Within r2SCAN, the (010) surface of Au3Sn2 (Fdd2) (10.4 Å film) is found to have a WF of 4.40 eV.